When RbAuF6 (R-3) is calculated with HSE, the calculated minimum direct energy gap is 4.563 eV.
When Ag4NaBr6 (Amm2) is calculated with r²SCAN+rVV10, the spectral width of the hyperbolic regime is 0.85 eV and the average interband ε₂ between 800 and 2500 nm is 4.7.
We ran r²SCAN+SOC on Zr3Ni2Pd2Sb4 (Pm) (remark: The undoped crystal's own electrons and holes change the coefficient by 10 μV/K or more up to 10²¹ per cm³ at 300 K, up to 10²¹ at 600 K and up to 10²¹ at 900 K, and the second set's often at heavier doping and lower temperature too. Those values, of which some even have their sign reversed, hang on the overlap, and on giving electrons and holes the same relaxation time. HSE06 gives these bands no gap) and found that its 300 K undoped thermopower along the axis of third-highest σ is -86 μV K⁻¹, its 600 K undoped thermopower along the axis of third-highest σ is -108 μV K⁻¹ and its 900 K undoped thermopower along the axis of third-highest σ is -106 μV K⁻¹.
When GeVTe3 (P-1) is calculated with r²SCAN+rVV10, the C11 is 79.5 GPa, the C12 is 26.3 GPa, the C13 is 10.0 GPa, the C22 is 94.2 GPa and the C23 is 14.4 GPa.
We ran HSE06+D3 on an isolated sheet of Sb2SSe2 (R3m) (3 layers thick) and found that its cleavage energy is 0.25 J m⁻².
We ran r²SCAN on RuMnNbGe (F-43m) and found that its Nb 4d partial density of states at the Fermi level per eV per Nb atom is 0.092, its Mn 3d partial density of states at the Fermi level per eV per Mn atom is 0.067, its Ru 4d partial density of states at the Fermi level per eV per Ru atom is 0.034, its Ge 4s partial density of states at the Fermi level per eV per Ge atom is 0.00 and its Ge 4p partial density of states at the Fermi level per eV per Ge atom is 0.004.
We ran r²SCAN+rVV10 on ZrHf2Se6 (C2/m) and found that its effective mass of electrons along the crystallographic b axis is 0.30 m0, its electron m* at 32° relative to the a–b plane normal is 0.42 m0 and its electron m* at 10° relative to [10−1] is 0.86 m0.
When AuMnTi2 (P4/mmm) is calculated with r²SCAN+SOC, the magnetocrystalline anisotropy coefficient is 1.96 MJ/m³ and the magnetocrystalline anisotropy (MCA) is 0.79 meV per magnetic atom.
When Mo2Ba2F11 (P32) is calculated with r²SCAN+U, the energy above the hull (EAH) is 105 meV atom⁻¹ and the ρ_calc is 4.56 g cm⁻³.
When C4H6AuF6N2P (Pa-3) (uniaxially strained by -1% along [110]) is calculated with rVV10, the σ (uniaxial, tension positive) is -0.170 GPa.
When Cu3Ag2F8 (C2/m) is calculated with HSE, the electronic contribution to the dielectric constant is 2.55, the refraction index is 1.60, the birefringence δ is 0.100, the reflectivity below the band gap is 0.053 and the electronic polarizability αe is 14.5 Å³ per formula unit.
We ran r²SCAN+SOC on Na2CdOTe (P4/mmm) and found that its energy separation of the spin-split valence bands is 0.00 meV, its valence-band linear Rashba/Dresselhaus spin-splitting coefficient is 0.00 eV Å, its spin-splitting energy ΔE (CB) is 0.00 meV and its CB spin-splitting coefficient α is 0.00 eV Å.